DFT results

compound & symmetry & theory & result \\
\hline
NiCuZnAl & P4mm, no. 99 & r²SCAN & field gradient Vzz (Ni) 0.66 ×10²¹ V/m²; field gradient's asymmetry (Ni) 0.00; quadrupole coupling size (Ni) 2.58 MHz; highest NQR line (Ni) 1.29 MHz; field gradient Vzz (Cu) -0.81 ×10²¹ V/m²; field gradient's asymmetry (Cu) 0.00 \\
Ni2Rh4Pt3 & C2/m, no. 12 & r²SCAN & field gradient Vzz (Ni) -2.66 ×10²¹ V/m²; field gradient's asymmetry (Ni) 0.05; quadrupole coupling size (Ni) 10.4 MHz; highest NQR line (Ni) 5.22 MHz \\
Zr2Rh6B & Fm-3m, no. 225 & r²SCAN & field gradient Vzz (Zr) 0.00 ×10²¹ V/m²; field gradient Vzz (Rh) -3.10 ×10²¹ V/m²; field gradient's asymmetry (Rh) 0.00; field gradient Vzz (B) 0.00 ×10²¹ V/m² \\
Sr3Ag2 & P4/mbm & r²SCAN & field gradient Vzz (Ag) -4.04 ×10²¹ V/m²; field gradient's asymmetry (Ag) 0.14 \\
Au2PtAl & P4mm, no. 99 & r²SCAN & field gradient Vzz (Al) -0.06 ×10²¹ V/m²; field gradient's asymmetry (Al) 0.00; highest NQR line (Al) 0.060 MHz \\
CaMgF4 & P4/nbm, no. 125 & r²SCAN & field gradient Vzz (Ca) 0.74 ×10²¹ V/m²; field gradient's asymmetry (Ca) 0.00; quadrupole coupling size (Ca) 0.728 MHz; highest NQR line (Ca) 0.156 MHz; field gradient Vzz (Mg) -1.33 ×10²¹ V/m²; field gradient's asymmetry (Mg) 0.00 \\
Sr6CuAg & P-31c & r²SCAN & field gradient Vzz (Sr) -4.36 ×10²¹ V/m²; field gradient's asymmetry (Sr) 0.35; quadrupole coupling size (Sr) 32.1 MHz; highest NQR line (Sr) 5.30 MHz; field gradient Vzz (Cu) 0.36 ×10²¹ V/m²; field gradient's asymmetry (Cu) 0.00 \\
Mg17PdGa11 & Cm, no. 8 & r²SCAN & field gradient Vzz (Pd) -2.32 ×10²¹ V/m²; field gradient's asymmetry (Pd) 0.82; quadrupole coupling size (Pd) 37.0 MHz; highest NQR line (Pd) 10.1 MHz \\
Zn4P6ON12 & I-43m & r²SCAN & field gradient Vzz (Zn) -3.28 ×10²¹ V/m²; field gradient's asymmetry (Zn) 0.00; quadrupole coupling size (Zn) 9.67 MHz; highest NQR line (Zn) 2.90 MHz; field gradient Vzz (P) -0.92 ×10²¹ V/m²; field gradient's asymmetry (P) 0.00 \\
Rb2CrBr2Cl2 & Cmce, no. 64 & r²SCAN+U+rVV10 & field gradient Vzz (Rb) 0.033 ×10²¹ V/m²; field gradient's asymmetry (Rb) 0.24; quadrupole coupling size (Rb) 0.106 MHz; highest NQR line (Rb) 0.053 MHz; field gradient Vzz (Cr) -5.08 ×10²¹ V/m²; field gradient's asymmetry (Cr) 0.21 \\
Li4PbPdO6 & C2, no. 5 & r²SCAN & field gradient Vzz (Pb) 10.8 ×10²¹ V/m²; field gradient's asymmetry (Pb) 0.19 \\
orthorhombic PrCrO3 & - & r²SCAN+U & field gradient Vzz (Cr) 0.173 ×10²¹ V/m²; field gradient's asymmetry (Cr) 0.78; quadrupole coupling size (Cr) 0.626 MHz; highest NQR line (Cr) 0.344 MHz \\
Ti2Co3Zn2 & R-3m, no. 166 & r²SCAN & field gradient Vzz (Ti) 4.39 ×10²¹ V/m²; field gradient's asymmetry (Ti) 0.00; quadrupole coupling size (Ti) 26.2 MHz; highest NQR line (Ti) 5.62 MHz; field gradient Vzz (Zn) -3.15 ×10²¹ V/m²; field gradient's asymmetry (Zn) 0.00 \\
Rb2PbCl4F2 & C2/m, no. 12 & r²SCAN+rVV10 & field gradient Vzz (Rb) -3.08 ×10²¹ V/m²; field gradient's asymmetry (Rb) 0.72; quadrupole coupling size (Rb) 9.95 MHz; highest NQR line (Rb) 5.39 MHz; field gradient Vzz (Pb) -3.58 ×10²¹ V/m²; field gradient's asymmetry (Pb) 0.45 \\
Ba6O5F & C2/m & r²SCAN & field gradient Vzz (F) 0.11 ×10²¹ V/m²; field gradient's asymmetry (F) 0.15 \\
KYMnSe3 & Cmcm, no. 63 & r²SCAN+rVV10 & field gradient Vzz (Mn) -3.05 ×10²¹ V/m²; field gradient's asymmetry (Mn) 0.06; quadrupole coupling size (Mn) 24.4 MHz; highest NQR line (Mn) 7.30 MHz \\
PbAc2S4 & I-42d, no. 122 & r²SCAN+rVV10 & field gradient Vzz (Pb) 12.3 ×10²¹ V/m²; field gradient's asymmetry (Pb) 0.00; field gradient Vzz (Ac) 13.3 ×10²¹ V/m²; field gradient's asymmetry (Ac) 0.35; field gradient Vzz (S) 3.29 ×10²¹ V/m²; field gradient's asymmetry (S) 0.76 \\
Sc3ZnGa & Cmcm, no. 63 & r²SCAN & field gradient Vzz (Zn) -1.50 ×10²¹ V/m²; field gradient's asymmetry (Zn) 0.03; quadrupole coupling size (Zn) 4.43 MHz; highest NQR line (Zn) 1.33 MHz; field gradient Vzz (Ga) -0.37 ×10²¹ V/m²; field gradient's asymmetry (Ga) 0.28 \\
Y4NiAg & F-43m, no. 216 & r²SCAN & field gradient Vzz (Ni) 7.37 ×10²¹ V/m²; field gradient's asymmetry (Ni) 0.00; quadrupole coupling size (Ni) 28.9 MHz; highest NQR line (Ni) 14.4 MHz; field gradient Vzz (Ag) -0.61 ×10²¹ V/m²; field gradient's asymmetry (Ag) 0.00 \\
Fe3OF5 & P21 & r²SCAN+U & field gradient Vzz (O) -3.45 ×10²¹ V/m²; field gradient's asymmetry (O) 0.30; quadrupole coupling size (O) 2.14 MHz; highest NQR line (O) 0.630 MHz \\
Y4NiSe3 & Cmmm & r²SCAN & field gradient Vzz (Ni) 2.33 ×10²¹ V/m²; field gradient's asymmetry (Ni) 0.49; quadrupole coupling size (Ni) 9.13 MHz; highest NQR line (Ni) 4.74 MHz \\
AgNiCoF6 & C2/c, no. 15 & r²SCAN+U & field gradient Vzz (Ag) 1.51 ×10²¹ V/m²; field gradient's asymmetry (Ag) 0.90; field gradient Vzz (Ni) 0.56 ×10²¹ V/m²; field gradient's asymmetry (Ni) 0.35; quadrupole coupling size (Ni) 2.21 MHz; highest NQR line (Ni) 1.13 MHz \\
CdPSe2S & C2/m, no. 12 & r²SCAN+rVV10 & field gradient Vzz (Cd) -2.30 ×10²¹ V/m²; field gradient's asymmetry (Cd) 0.05; field gradient Vzz (P) -0.34 ×10²¹ V/m²; field gradient's asymmetry (P) 0.44; field gradient Vzz (Se) 43.2 ×10²¹ V/m²; field gradient's asymmetry (Se) 0.17 \\
ordered MgTe0.2Se0.8 & I-4m2, no. 119 & r²SCAN+rVV10 & field gradient Vzz (Te) 9.57 ×10²¹ V/m²; field gradient's asymmetry (Te) 0.00 \\
CrPd6Te & P4/mmm, no. 123 & r²SCAN & field gradient Vzz (Cr) -0.47 ×10²¹ V/m²; field gradient's asymmetry (Cr) 0.00; quadrupole coupling size (Cr) 1.69 MHz; highest NQR line (Cr) 0.847 MHz; field gradient Vzz (Te) 1.72 ×10²¹ V/m²; field gradient's asymmetry (Te) 0.00 \\
RaMn(SO4)2 & C2/m & r²SCAN+U & field gradient Vzz (Ra) -29.0 ×10²¹ V/m²; field gradient's asymmetry (Ra) 0.39; field gradient Vzz (Mn) -1.78 ×10²¹ V/m²; field gradient's asymmetry (Mn) 0.12; quadrupole coupling size (Mn) 14.2 MHz; highest NQR line (Mn) 4.24 MHz \\
PaBr11 & P-1, no. 2 & r²SCAN+rVV10 & field gradient Vzz (Pa) 16.7 ×10²¹ V/m²; field gradient's asymmetry (Pa) 0.12 \\
KUCl4 & C2/c, no. 15 & r²SCAN+U & field gradient Vzz (K) 0.76 ×10²¹ V/m²; field gradient's asymmetry (K) 0.52; quadrupole coupling size (K) 1.11 MHz; highest NQR line (K) 0.580 MHz \\
Hf4In2CN & P-3m1, no. 164 & r²SCAN & field gradient Vzz (N) -0.46 ×10²¹ V/m²; field gradient's asymmetry (N) 0.00; quadrupole coupling size (N) 0.227 MHz; highest NQR line (N) 0.170 MHz \\
C11H13CrNO5S & P-1, no. 2 & r²SCAN+rVV10 & field gradient Vzz (N) -6.68 ×10²¹ V/m²; field gradient's asymmetry (N) 0.37; quadrupole coupling size (N) 3.30 MHz; highest NQR line (N) 2.78 MHz; field gradient Vzz (Cr) 6.29 ×10²¹ V/m²; field gradient's asymmetry (Cr) 0.36 \\
Y4In2CN & P-3m1, no. 164 & r²SCAN & field gradient Vzz (In) -32.7 ×10²¹ V/m²; field gradient's asymmetry (In) 0.00; quadrupole coupling size (In) 611 MHz; highest NQR line (In) 102 MHz; field gradient Vzz (C) 0.57 ×10²¹ V/m²; field gradient's asymmetry (C) 0.00 \\
KLiNp2Cl8 & P-1, no. 2 & r²SCAN+U & field gradient Vzz (K) -1.66 ×10²¹ V/m²; field gradient's asymmetry (K) 0.22; quadrupole coupling size (K) 2.41 MHz; highest NQR line (K) 1.22 MHz; field gradient Vzz (Li) 0.118 ×10²¹ V/m²; field gradient's asymmetry (Li) 0.23 \\